{"formula": "BeCdHgZnS4", "sg": "Pm", "xc": "r2SCAN", "volume of the unit cell (8 atoms) [Å³]": 167.1}